K₂Na₂PBr (P4mm, #99) by PET-MAD-S 1.6 (machine-learned potential) -> unit cell volume (Z = 1) 184.8 Å³, volume per atom 30.80 Å³
Ti₂Ni₂Sn (P4/mbm, #127) by r2SCAN -> volume of the unit cell 147.4 Å³, number of formula units Z 2
M-YTaO₄ (C2/c, #15) by r2SCAN -> cell volume (Z = 4) 294.3 Å³
PtCuAl₄ (Cmmm, #65) by PET-MAD-S 1.6 (machine-learned potential) -> unit cell volume (12 atoms) 199.5 Å³
La3YAu4Pb4 (C2/m) by PBEsol -> unit-cell volume (Z = 2) 621.1 Å³
B1 AgCl by PET-MAD-S 1.6+D3(BJ) (machine-learned potential) -> volume of the unit cell (8 atoms) 167.2 Å³, volume per atom 20.90 Å³
YV₄Tl₈ (I4/mmm, #139) by PBE -> unit-cell volume 595.7 Å³, number of formula units Z 2
TiBeP (P6₃/mmc, #194) by r2SCAN -> conventional cell volume (Z = 2) 71.64 Å³, volume per atom 11.94 Å³
TaAg₃ (Pm3̄m, #221) by PBEsol -> unit cell volume (Z = 1) 68.64 Å³, volume per atom 17.16 Å³
CrPd9Te2 (P4/mmm) by r2SCAN -> volume of the unit cell (Z = 1) 193.0 Å³
Mg₂Ge₃O₈ (C2/m, #12) by r2SCAN -> volume of the conventional unit cell 269.0 Å³, number of formula units Z 2
YBiIrO₅ (P2₁/c, #14) by r²SCAN+rVV10 -> conventional cell volume (32 atoms) 386.6 Å³
L12-ordered Fe₃Pt by r2SCAN -> unit cell volume 52.43 Å³, number of atoms in the cell 4
TiNb2B6 (P6/mmm) by r2SCAN -> cell volume V (Z = 1) 81.00 Å³, volume per atom 9.000 Å³
Cd₂OSe (Cmc2₁, #36) by r2SCAN -> unit-cell volume 325.3 Å³, number of atoms in the cell 16
hcp Cd (P63/mmc) by WC -> volume of the conventional unit cell 42.22 Å³, number of atoms in the cell 2, volume per atom 21.11 Å³
LaPdRh₃Hg (R3m, #160) by revTPSS -> unit cell volume (hexagonal axes) 317.8 Å³, number of atoms in the cell 18
BAlN₂ (P3m1, #156) by PBEsol -> volume of the conventional unit cell (12 atoms) 98.01 Å³
CdAlF5 (Immm) by PBEsol -> cell volume (Z = 2) 184.6 Å³
Cs₂TiF₅ (Pmmm, #47) by r²SCAN+U -> conventional cell volume (Z = 1) 179.0 Å³, volume per atom 22.38 Å³
BaPd (R-3m) by PBEsol -> volume of the unit cell (hexagonal axes, Z = 6) 438.5 Å³, volume per atom 36.54 Å³
ordered Si₀.₅Ge₀.₅ (R3̄m, #166) by PBEsol -> unit cell volume (hexagonal axes) 255.8 Å³, number of atoms in the cell 12
ordered In₀.₈Ga₀.₂As (I4̄, #82) by PBEsol -> volume of the conventional unit cell 539.9 Å³, number of atoms in the cell 20
Ba₂Pt₃IrO₁₂ (C2/m, #12) by r2SCAN -> unit cell volume 492.1 Å³, number of formula units Z 2, volume per atom 13.67 Å³
Ti₂Ru₄PtAl₃ (R3m, #160) by LDA -> unit cell volume (hexagonal axes, Z = 3) 403.9 Å³
skutterudite CoAs₃ by r2SCAN -> cell volume V 551.4 Å³, number of formula units Z 8
MoRu₅ (Cmmm, #65) by SevenNet-l3i5 (machine-learned potential) -> volume of the conventional unit cell (Z = 2) 171.2 Å³
InGa₂ (I4/mmm, #139) by HSE06 (remark: doubtful: the k-mesh, or the interpolation on it, may be too coarse) -> conventional cell volume 128.5 Å³, number of formula units Z 2, volume per atom 21.41 Å³
CaMg₃₀MnO₃₂ (P4/mmm, #123) by r²SCAN+U -> unit cell volume (Z = 1) 609.3 Å³
BaBiO₃ (P1̄, #2) by r2SCAN -> unit-cell volume (40 atoms) 680.0 Å³, volume per atom 17.00 Å³
ZnNiTe (F4̄3m, #216) by r²SCAN+rVV10 -> volume of the conventional unit cell (Z = 4) 208.3 Å³
stannite Cu₂ZnGeSe₄ by HSEsol -> volume of the conventional unit cell 340.8 Å³, number of formula units Z 2